{"formula": "Ca2CrSbO6", "sg": "P21/c", "xc": "r2SCAN+U", "mean Bader charge (Ca) [e]": 1.60, "mean Bader charge (Cr) [e]": 1.91, "mean Bader charge (Sb) [e]": 3.06, "mean Bader charge (O) [e]": -1.36}